DFT results

1. Ba5TeS4 (space group C2/m): r²SCAN+rVV10 elastic tensor component C11 66.2 GPa, elastic tensor component C12 34.8 GPa, elastic tensor component C13 25.7 GPa, elastic tensor component C22 74.0 GPa, elastic tensor component C23 19.7 GPa, elastic tensor component C33 79.3 GPa